Computed values

Ag3As (trisilver arsenide) (I4/mmm) | DFT (r2SCAN) | ρ × λ (worst axis) 18.3 ×10⁻¹⁶ Ω m²
V5Pt4Ga (P4/mmm) | DFT (r2SCAN) | ρ × λ (worst axis) 42.4 ×10⁻¹⁶ Ω m²
Fe2MgCu3O8 (R-3m) | r2SCAN+U | ρ × λ (worst axis) 53.7 ×10⁻¹⁶ Ω m² | spin polarization of the current 100 %
PuPa2Rb3Te6 (C2/m) | r2SCAN+rVV10 | ρ × λ (worst axis) 624 ×10⁻¹⁶ Ω m² | spin polarization of the current 100 %
Al10Fe2Ca (Cmcm) | DFT (r2SCAN) | ρ × λ (worst axis) 50.9 ×10⁻¹⁶ Ω m² | spin polarization of the current 75 %